rhombohedral hafnium zirconium tin sulfide HfZrSnS₆ (R3) | rVV10 (remark: doubtful: the gap is so narrow that the bands may be inverted) | electron effective mass 0.61 m₀
orthorhombic barium calcium zinc fluoride BaCaZnF₆ (Imma) | r²SCAN shifted to the HSE06 gap | absorption threshold for vertical transitions at α = 1 μm⁻¹ 8.54 eV | calculated offset of the absorption onset above the band gap 1.40 eV | absorption threshold for vertical transitions at α = 10 μm⁻¹ 9.24 eV | direct optical absorption coefficient α at λ = 589 nm 0.00 per μm | ideal solar cell efficiency for a 0.5 μm thick absorber with direct absorption only 0.0 %
V3CrSe8 (R-3m), S substituting for Se (next to 1 Cr and 2 V), 1 in 16 | PBEsol+DMFT | largest paramagnetic-state d-shell local moment at long times 2.702 Bohr magnetons | largest instantaneous d-electron local moment 3.079 Bohr magnetons
trigonal lithium hexafluorotitanate (Li₂TiF₆) (P-31m) | M05-2X | calculated E_g (direct) 11.13 eV
orthorhombic Nb-Cu-Al compound NbCu₃Al (Cmcm) | DFT (r2SCAN) | longest Nb–X distance (X = first-shell neighbor) 3.247 Å
orthorhombic calcium indium phosphide Ca₃In₂P₄ (Pnnm) | HSE06 + SOC | undoped conductivity σ along lattice vector a divided by scattering time τ at 900 K 0.00058 ×10¹⁸ per Ω m s | σ_b/τ (undoped, 900 K) 0.00019 ×10¹⁸ per Ω m s | intrinsic c-axis conductivity normalised by the relaxation time τ at 900 K 0.00097 ×10¹⁸ per Ω m s
rhombohedral AsBa₆P₃ (R3), at 300 K | r²SCAN+rVV10 | κ_lat (a axis) 1.1 W/m-K | b-axis lattice thermal conductivity 1.1 W/m-K | c-axis lattice thermal conductivity 1.2 W/m-K
interface between CuPd(110) and spinel-structured ZnGa₂O₄(001) | r²SCAN+rVV10 with HSE06 band edges | Schottky barrier height for electrons 1.36 eV
hexagonal Y-Pt-Ga compound YPt₃Ga₂ (P6/mmm) | DFT (r2SCAN) | D(E_F) 0.29 per eV per atom
tetragonal bismuth ruthenium oxide Bi₂RuO₆ (P4₂/mnm), at 300 K | DFT (r2SCAN) | frequency ω at which the normalized cumulative κ_L of 100 nm grains reaches 50% 63 cm-1 | frequency ω at which the normalized cumulative κ_L of 100 nm grains reaches 90% 211 cm-1
tetragonal rubidium strontium uranium oxide Rb₂SrU₂O₇ (I4/mmm) | r²SCAN+U | largest magnetic moment from the spin density integrated over an atomic sphere 0.85 Bohr magnetons
Hg0.5Mg0.5Se/In0.5625Al0.4375As0.5P0.1875Sb0.3125 on GaSb(110) | HSE06 + SOC | valence band lineup (Hg₀.₅Mg₀.₅Se measured from In₀.₅₆₂₅Al₀.₄₃₇₅As₀.₅P₀.₁₈₇₅Sb₀.₃₁₂₅) -0.919 eV | calculated E_g(Hg₀.₅Mg₀.₅Se) 1.327 eV | calculated E_g(In₀.₅₆₂₅Al₀.₄₃₇₅As₀.₅P₀.₁₈₇₅Sb₀.₃₁₂₅) 0.844 eV